r2SCAN+rVV10 with HSE06 band edges gives a tellurium-on-cadmium antisite defect in Be1 Cd3 Te4 [I-42m] (Wyck. 2a, frac. coords. 0 0 0) a transition level above valence band (+2/+1) of 0.02 eV, a transition level below conduction band (+2/+1) of 2.05 eV, a transition level above valence band (+1/0) of 0.41 eV, a transition level below conduction band (+1/0) of 1.65 eV, a transition level above valence band (0/-1) of 1.35 eV and a transition level below conduction band (0/-1) of 0.71 eV.

HSE06 hybrid DFT predicts that interstitial carbon in glassy Hf33.33O66.67 (at.%) (mean value for the sites sampled) (remark: this method failed its lab check; a learned potential made the glass; often metastable) has a transition level above valence band (-1/-3) of 4.01 eV and a transition level below conduction band (-1/-3) of 1.61 eV.